Computed values

| Compound | Symmetry | System | Method | Remark | Result |
|---|---|---|---|---|---|
| NiAl3 in which bismuth replaces 12 of 24 aluminum atoms | - | - | DFT-r2SCAN | it fails the test of stability | volume change on formation from the elements -3.93 %; enthalpy of formation from the elements -0.104 eV/atom; energy relative to the lowest-energy decomposition products 0.30 eV/atom |
| Nb8PdGe2Sb4 | No. 121 | - | DFT-r2SCAN | - | ΔE_hull 19 meV atom⁻¹; cohesive energy 5.32 eV atom⁻¹; D(E_F) 0.52 per eV per atom; band-structure Sommerfeld coefficient γ_band 18.3 mJ/(mol K²); ρ_calc 8.82 g/cm³; spin-orbit-corrected formation energy per atom -0.422 eV atom⁻¹ |
| Y5Pd4Ge6 | No. 71 | - | DFT-r2SCAN | - | ΔE_hull 0.0 meV atom⁻¹; cohesive energy 5.02 eV atom⁻¹; D(E_F) 0.25 per eV per atom; band-structure Sommerfeld coefficient γ_band 8.8 mJ/(mol K²); ρ_calc 7.34 g/cm³ |
| Ba3SiO5 | I4/mcm | - | r2SCAN, harmonic, at constant volume | - | r2SCAN harmonic phonon heat capacity at 298 K 180.0 J/(mol K) |
| Mg2FeGa3 | Cmcm | - | PBEsol+DMFT | - | Sommerfeld constant 22.980 mJ/(mol K²) |
| CrFeAs | No. 189 | - | DFT-r2SCAN | - | ΔE_hull 127 meV atom⁻¹; cohesive energy 3.82 eV atom⁻¹; D(E_F) 0.70 per eV per atom; band-structure Sommerfeld coefficient γ_band 4.98 mJ/(mol K²); ρ_calc 6.97 g/cm³ |
| santarosaite (copper(II) metaborate) (CuB2O4) | - | - | DFT-r2SCAN | - | heat capacity at constant volume (50 K) 6.3 J/(mol K); heat capacity at constant volume (100 K) 24.5 J/(mol K); heat capacity at constant volume (200 K) 60.9 J/(mol K); heat capacity at constant volume (298 K) 91.7 J/(mol K); heat capacity at constant volume (600 K) 141.4 J/(mol K); heat capacity at constant volume (1000 K) 161.0 J/(mol K) |
| Y2Pd2Au (100) surface | No. 127 | 3.7 Å slab | PBEsol+DMFT | - | Sommerfeld constant 10.850 mJ/(mol K²) |